DFT results

Q: What does r2SCAN+U+rVV10 give for LiMnTiCl6 (space group P312)?
A: The magnetic moment is 0.00 μB/formula unit.

Task: estimate the r2SCAN result for K₂CrSe₂ (space group Ibam) (remark: not the ground state).
Answer: magnetic moment 4.0 μB per formula unit

Q: What does r2SCAN give for SrNiSe₂O₆ (space group C2/c) (remark: another spin order may be lower)?
A: The magnetic moment is 2.0 μB/formula unit.

Q: What does HSE06 give for NdRhSi₃ (space group I4mm) (remark: other calculations of this phase find no net moment)?
A: The total spin moment per formula unit is 3.04 μB.

Q: What does r2SCAN+rVV10 give for ZrVCrTl (space group F-43m)?
A: The magnetic moment per formula unit is 0.00 μB.

Task: estimate the LDA (VWN) result for TaReS₂Se₂ (space group P3m1).
Answer: net magnetic moment 0.00 μB/formula unit

Q: What does r2SCAN give for Pu₇O₁₂ (space group R-3)?
A: The magnetic moment is 32.00 μB per formula unit.

Task: estimate the r2SCAN result for ZrNi₄As₂ (space group P4₂/mnm) (remark: the magnetic order is undecided).
Answer: total magnetic moment per formula unit 0.57 μB

Task: estimate the LAK result for CaCrMoO6 (space group P312) (remark: another spin order may be lower).
Answer: total magnetic moment 2.00 μB per formula unit

Q: What does r2SCAN give for KRhTe₂ (space group R-3m)?
A: The total spin moment is 0.00 μB/formula unit.

Task: estimate the r2SCAN result for La₃Au₅Si₂ (space group P3m1).
Answer: magnetic moment 0.00 μB per formula unit

Q: What does LDA give for HfMnPtRh (space group F-43m) (remark: another spin order may be lower)?
A: The net moment per formula unit is 4.13 μB.

Q: What does PBEsol give for FeB (iron monoboride) (space group Cmcm)?
A: The total magnetic moment per formula unit is 1.12 μB.

Task: estimate the HSE06 result for AgBiP₂Se₆ (space group R3).
Answer: magnetic moment 0.00 μB per formula unit

Task: estimate the r2SCAN result for Fe₃Co₂ (space group R-3m).
Answer: net magnetic moment 12.14 μB/formula unit

Task: estimate the r2SCAN+rVV10 result for Na₃BiO₄ (space group P2/c).
Answer: total magnetic moment per formula unit 0.00 μB